DFT results

KAlS2 (C2/c, No. 15)
functional: PBEsol
remark: without LO-TO splitting
highest optical phonon frequency at Γ: 516 cm^-1

Mn3In2Cl8 (C2/m, No. 12)
functional: r2SCAN+U+rVV10 shifted to the HSE06 gap
n(0): 1.90
ε_inf: 3.60
refractive index at 589 nm: 1.96
birefringence in the long-wavelength limit: 0.044
optical anisotropy Δn (589 nm): 0.048
νd: 21